Crystal	Symmetry	Functional	HSE06 conduction-band complexity factor	Smallest principal electron effective mass (HSE06) [m_0]	Effective mass m* of electrons along the axis of largest mass from the HSE06 hybrid functional [m_0]	Smallest HSE06-calculated vertical energy difference between the electron band and the next band near the CB edge [eV]	Assured electron complexity factor (HSE06)	Assured electron density-of-states effective mass (HSE06) [m_0]
Zn3TeSe2	Cc	HSE06	0.9	0.13	0.13	0.86	0.9	0.13